DFT results

We ran r²SCAN on C6 Si2 Sn2 Ti9 [P3̄m1, No. 164] and found that its modulus of rigidity is 121 GPa and its tensile modulus is 291 GPa.
We ran r²SCAN on La1 N4 Sr2 Ta1 [Pmn2₁, No. 31] (remark: signs depend on the cell's orientation) and found that its d15 coefficient is 7.4 pC/N, its d24 coefficient is 3.7 pC/N, its d31 coefficient is 13.7 pC/N, its d32 coefficient is 25.8 pC/N and its d33 coefficient is -53.5 pC/N.